Calculated properties

r2SCAN+rVV10 run on Al (111)/Ca2PI (0001) junction (remark: this method failed a lab check: work of separation) finished: work of separation = 0.172 J/m²
r2SCAN+rVV10 run on Ag (111)/Ag2BaGeS4 (100) junction (remark: this method failed a lab check: work of separation) finished: work of separation = 0.908 J/m²
r2SCAN+rVV10 run on Fm-3m Al(110) on Im-3m Na(110), fit 3 finished: work of separation = 0.937 J/m², shortest distance across = 2.98 Å, contact potential = 1.21 eV
r2SCAN+rVV10 run on NiSi (001)/Cu2O (110) junction (remark: this method failed a lab check: work of separation) finished: work of separation = 2.22 J/m²
r2SCAN+rVV10 run on LuPO4 (110)/Ba3V2O8 (0001) junction finished: work of separation = 0.762 J/m², shortest distance across = 2.32 Å, interface dipole = 3.48 eV
r2SCAN+rVV10 run on LaCu2 (10-11)/W2B (001) junction finished: work of separation = 3.33 J/m², shortest distance across = 2.56 Å, contact potential = -2.03 eV
r2SCAN+rVV10 run on AlSb (110)/BeSe (110) junction finished: work of separation = 0.239 J/m², shortest distance across = 2.39 Å, interface dipole = -0.128 eV
r2SCAN+rVV10 run on Rb2HgO2 (001)/MgSe2 (100) junction finished: work of separation = 0.18 J/m², shortest distance across = 3.57 Å, interface dipole = -0.78 eV
r2SCAN+rVV10 run on bilayer NaI(H2O)2 finished: work of separation = 0.349 J/m², shear stiffness = 16.9 GPa/nm, gap between the layers' outermost nuclei = 2.01 Å
r2SCAN+rVV10 run on Al (110)/ZrTe2 (0001) junction finished: work of separation = 0.588 J/m², shortest distance across = 2.77 Å, contact potential = -0.888 eV
r2SCAN+rVV10 run on Fm-3m Rh(111) on R-3m Bi(0001) finished: work of separation = 1.72 J/m², shortest distance across = 2.77 Å, contact potential = 1.17 eV
r2SCAN+rVV10 run on Nb (110)/SiC (110) (F-43m) junction (remark: this method failed a lab check: work of separation) finished: work of separation = 4.10 J/m²
r2SCAN+rVV10 run on Hf3Ge (100)/CaHCl (001) junction (remark: this method failed a lab check: work of separation) finished: work of separation = 0.77 J/m²
r2SCAN+rVV10 run on Zr (10-10)/Cu3Ge (100) junction, fit 2 finished: work of separation = 3.38 J/m², shortest distance across = 2.53 Å, contact potential = -0.741 eV
r2SCAN+rVV10 run on hexagonal CdS (11-20)/BeSe (110) junction finished: work of separation = 0.236 J/m², shortest distance across = 2.19 Å, interface dipole = -0.428 eV
r2SCAN+rVV10 run on Cu3Sn (021)/Bi2Te2S (0001) junction (remark: this method failed a lab check: work of separation) finished: work of separation = 0.52 J/m²
r2SCAN+rVV10 run on ZnAl2Se4 (001)/Bi2In4S9 (100) junction finished: work of separation = 0.37 J/m², shortest distance across = 2.20 Å, interface dipole = 0.93 eV
r2SCAN+rVV10 run on Ta2B (101)/B (10-11) junction (remark: this method failed a lab check: work of separation) finished: work of separation = 4.80 J/m²
r2SCAN+rVV10 run on TiO2 (101) (I4_1/amd)/Ba3W2O9 (01-12) junction finished: work of separation = 0.624 J/m², shortest distance across = 2.00 Å, interface dipole = 1.08 eV
r2SCAN+rVV10 run on R-3m RbLaSe2(10-11) on C2/m PaOBr3(001) finished: work of separation = 0.27 J/m², shortest distance across = 3.30 Å, interface dipole = -1.05 eV
r2SCAN+rVV10 run on SrS (100)/Sc2Te3 (001) junction finished: work of separation = 0.44 J/m², shortest distance across = 2.56 Å, interface dipole = -1.54 eV
r2SCAN+rVV10 run on ZnSe (110)/MgMoN2 (10-12) junction finished: work of separation = 0.60 J/m², shortest distance across = 1.88 Å, interface dipole = 0.05 eV
r2SCAN+rVV10 run on Fm-3m ThGe(100) on Fm-3m K2SnCl6(100) (remark: this method failed a lab check: work of separation) finished: work of separation = 0.27 J/m²
r2SCAN+rVV10 run on AlP (110)/ScAlN2 (110) [wurtzite (10-10)] junction finished: work of separation = 1.55 J/m², shortest distance across = 1.89 Å, interface dipole = 2.44 eV